Task: estimate the r2SCAN result for Co2NbGa [Fm-3m].
Answer: calculated band gap 0.0 eV